Calculated properties

CaPtSi (P2_13) / r2SCAN (remark: metallic, and in good metals electrons carry most of the heat) / electronic part of the thermal conductivity at 300 K derived from the electrical resistivity via the W–F law 27 W m-1 K-1 / ratio of bulk modulus to shear modulus 3.95 / longitudinal speed of sound 4.23 km/s / shear sound velocity 1.84 km/s / mean sound speed 2.08 km/s / Debye temperature (ΘD) 224 K / theoretical minimum κL 0.57 W m-1 K-1
VS (P-6m2) / r2SCAN (remark: metallic, and in good metals electrons carry most of the heat) / electronic part of the thermal conductivity at 300 K derived from the electrical resistivity via the W–F law 45 W m-1 K-1 / ratio of bulk modulus to shear modulus 1.10 / longitudinal speed of sound 7.54 km/s / shear sound velocity 4.84 km/s / mean sound speed 5.32 km/s / Debye temperature (ΘD) 668 K / theoretical minimum κL 1.7 W m-1 K-1
AlTiN2 (P4/mmm), at 300 K / r2SCAN (remark: metallic, and in good metals electrons carry most of the heat; the lattice part leaves out scattering by electrons, so may be too high) / electronic part of the thermal conductivity at 300 K derived from the electrical resistivity via the W–F law 55 W m-1 K-1 / phononic part of the thermal conductivity for heat flow along the crystallographic a axis 27 W m-1 K-1 / κ_lat (b axis) 27 W m-1 K-1 / c-axis phonon thermal conductivity kph 23 W m-1 K-1
Mg2Pd3Sn (P-3m1) / r2SCAN (remark: metallic, and in good metals electrons carry most of the heat) / electronic part of the thermal conductivity at 300 K derived from the electrical resistivity via the W–F law 86 W m-1 K-1 / ratio of bulk modulus to shear modulus 3.01 / longitudinal speed of sound 4.57 km/s / shear sound velocity 2.19 km/s / mean sound speed 2.46 km/s / Debye temperature (ΘD) 289 K / theoretical minimum κL 0.77 W m-1 K-1
MnIr4 (I4/m) / r2SCAN (remark: metallic, and in good metals electrons carry most of the heat) / Wiedemann–Franz estimate of the electron thermal conductivity in PBEsol at 300 K 37 W m-1 K-1 / ratio of bulk modulus to shear modulus 1.65 / longitudinal speed of sound 5.25 km/s / shear sound velocity 3.04 km/s / mean sound speed 3.38 km/s / Debye temperature (ΘD) 417 K / theoretical minimum κL 1.1 W m-1 K-1
eta-carbide Mo4Ni2C / r2SCAN (remark: metallic, and in good metals electrons carry most of the heat) / electronic part of the thermal conductivity at 300 K derived from the electrical resistivity via the W–F law 14 W m-1 K-1 / ratio of bulk modulus to shear modulus 2.17 / longitudinal speed of sound 6.97 km/s / shear sound velocity 3.72 km/s / mean sound speed 4.16 km/s / Debye temperature (ΘD) 531 K / theoretical minimum κL 1.5 W m-1 K-1
LaNi2Al5 (Immm) / r2SCAN (remark: metallic, and in good metals electrons carry most of the heat) / electronic part of the thermal conductivity at 300 K derived from the electrical resistivity via the W–F law 64 W m-1 K-1 / ratio of bulk modulus to shear modulus 1.52 / longitudinal speed of sound 6.32 km/s / shear sound velocity 3.74 km/s / mean sound speed 4.14 km/s / Debye temperature (ΘD) 480 K / theoretical minimum κL 1.2 W m-1 K-1
CsCu4S3 (P4/mmm) / r2SCAN (remark: metallic, and in good metals electrons carry most of the heat) / electronic part of the thermal conductivity at 300 K derived from the electrical resistivity via the W–F law 7.3 W m-1 K-1 / ratio of bulk modulus to shear modulus 2.16 / longitudinal speed of sound 3.92 km/s / shear sound velocity 2.10 km/s / mean sound speed 2.35 km/s / Debye temperature (ΘD) 262 K / theoretical minimum κL 0.64 W m-1 K-1